Simulation summary

According to DFT (r2SCAN), Cr4GaAlC2 (P-6m2) has a share of the positive part of the expansion at 300 K that modes with a negative Grüneisen parameter cancel, by r2SCAN of 0.00 % and a mean linear thermal expansion at 300 K in the full quasi-harmonic approximation by r2SCAN of 10.7 10⁻⁶/K.
At the r²SCAN+U level, CaCuGe$_{2}$O$_{6}$ (C2/c) shows a nearest neighbours (Ge–O) of 1.74 Å, a nearest neighbours (Cu–O) of 1.88 Å and a nearest neighbours (Ca–O) of 2.28 Å.
At the hybrid DFT (HSE06) level, Rb3MoH7 (Fmm2) shows a computed least direct gap of 3.24 eV.
At the r²SCAN+U level, Li$_{4}$HfVO$_{6}$ (C2) shows a formation energy of -2.74 eV/atom.
According to r²SCAN+rVV10, V$_{2}$O$_{5}$ (C2/m) (temp. 600 K) has a median speed (heat carriers along the worst direction) of 2.0 km/s and a median lifetime (heat carriers along the worst direction) of 1.1 ps.
According to DFT (r2SCAN), MnFe$_{3}$As$_{4}$ (Pm) has an electrons per atom (filled shells, Mn 3d) of 5.7, a band centre from the Fermi level (filled shells, Mn 3d) of -2.98 eV, an electrons per atom (filled shells, Fe 3d) of 6.8, a band centre from the Fermi level (filled shells, Fe 3d) of -2.48 eV, an electrons per atom (filled shells, As 4s) of 1.7 and a band centre from the Fermi level (filled shells, As 4s) of -11.83 eV.
According to DFT (r2SCAN), Sn-119 Mossbauer data on Cu$_{2}$SnF$_{8}$ (C2/m) has an isomer shift against CaSnO3 or SnO2 (Sn) of -0.31 mm/s, a quadrupole splitting (Sn) of -0.47 mm/s, a field gradient Vzz (Sn) of 5.66 ×10²¹ V/m² and a field gradient's asymmetry (Sn) of 0.28.
At the DFT (r2SCAN) level, the 119Sn Mössbauer spectrum of LiLaSn2 (Cmcm) shows a mean isomer shift against CaSnO3 or SnO2 of 2.00 mm/s.
According to DFT (r2SCAN), the (10$\bar{1}$1) facet of Fe$_{3}$Ge$_{2}$ (R$\bar{3}$m) has a work function of 4.63 eV.
At the r²SCAN shifted to the HSE06 gap level, Ca$_{2}$Cu$_{2}$ZrS$_{5}$ (C2/m) shows a refractive index at 589 nm (at 11° from a) of 2.73, a refractive index at 589 nm (along b) of 3.02 and a refractive index at 589 nm (at 15° from c) of 3.24.
According to DFT (r2SCAN), TiNb$_{2}$Ir$_{9}$ (P4/mmm) has a unscreened plasma energy of free electrons of 5.37 eV, a least unscreened plasma energy over polarisations of 5.15 eV, a sunlight absorbed by an opaque piece of 39 %, a daylight through a 10 nm film of 9 %, a width of hyperbolic range of 0.00 eV and a mean interband ε2 from 800 to 2500 nm of 30.
According to DFT (r2SCAN), La$_{2}$TiRh$_{3}$Ge$_{4}$ (P$\bar{4}$m2) has a states at the Fermi level per eV per atom of its element (La 5d) of 0.61, a states at the Fermi level per eV per atom of its element (La 4f) of 0.11, a states at the Fermi level per eV per atom of its element (Ti 3d) of 1.32, a states at the Fermi level per eV per atom of its element (Rh 4d) of 0.64, a states at the Fermi level per eV per atom of its element (Ge 4s) of 0.039 and a states at the Fermi level per eV per atom of its element (Ge 4p) of 0.40.